With r2SCAN, we obtain for La6AgSn (I4/mmm, No. 139) a DOS at the Fermi level (SOC included) of 0.77 per eV per atom.
Calculations on SrPdPtSi2 (I-4m2, No. 119) with r2SCAN yield a DOS at the Fermi level (SOC included) of 0.51 per eV per atom.
With r2SCAN, we obtain for Ta2V3Cu (P63/mmc) a DOS at the Fermi level (SOC included) of 0.83 per eV per atom and a SOC-corrected cohesive energy of 5.52 eV/atom.
Calculations on URu2Zn20 (Fd-3m, No. 227) with r2SCAN yield a DOS at the Fermi level (SOC included) of 0.30 per eV per atom.
With r2SCAN, we obtain for HfNi4Zn (F-43m, No. 216) a DOS at the Fermi level (SOC included) of 0.69 per eV per atom and a SOC-corrected cohesive energy of 4.69 eV/atom.
With r2SCAN, we obtain for Hf8C5 (R-3m, No. 166) a DOS at the Fermi level (SOC included) of 0.31 per eV per atom and a SOC-corrected cohesive energy of 7.50 eV/atom.
Calculations on Sr2EuReO6 (C2/m, No. 12) with r2SCAN yield a DOS at the Fermi level (SOC included) of 0.45 per eV per atom.
With r2SCAN, we obtain for Hf2TiInB (P4/mmm) a DOS at the Fermi level (SOC included) of 0.15 per eV per atom.